DFT results

When Sn$_{2}$Sr$_{2}$Se$_{3}$S (#8) is calculated with PET-OMAD-S (machine-learned potential), the unit cell volume is 444.0 Å³, the number of formula units Z is 2 and the volume per atom is 27.75 Å³.